Computed values

Compound, Symmetry, Method, Result
Ba2Pt6ZnP, #166, r²SCAN, convex hull distance ΔE_hull 41 meV atom⁻¹; cohesive energy per atom 5.10 eV atom⁻¹; N(E_F) 0.52 per eV per atom; Sommerfeld parameter γ from the bare DOS at E_F 12.1 mJ/(mol K²); ρ_calc 12.12 g/cc; heat of formation with spin-orbit effects included -0.761 eV atom⁻¹
SrRhPb, #12, r²SCAN, convex hull distance ΔE_hull 0.0 meV atom⁻¹; cohesive energy per atom 3.88 eV atom⁻¹; N(E_F) 0.45 per eV per atom; Sommerfeld parameter γ from the bare DOS at E_F 3.21 mJ/(mol K²); ρ_calc 8.17 g/cc; heat of formation with spin-orbit effects included -0.534 eV atom⁻¹
Ba2CaPdO6, #225, r²SCAN, convex hull distance ΔE_hull 91 meV atom⁻¹; cohesive energy per atom 4.74 eV atom⁻¹; N(E_F) 0.74 per eV per atom; Sommerfeld parameter γ from the bare DOS at E_F 17.5 mJ/(mol K²); ρ_calc 5.87 g/cc
Ta3GeB2, #194, r²SCAN, convex hull distance ΔE_hull 91 meV atom⁻¹; cohesive energy per atom 7.30 eV atom⁻¹; N(E_F) 0.38 per eV per atom; Sommerfeld parameter γ from the bare DOS at E_F 5.46 mJ/(mol K²); ρ_calc 12.77 g/cc; heat of formation with spin-orbit effects included -0.620 eV atom⁻¹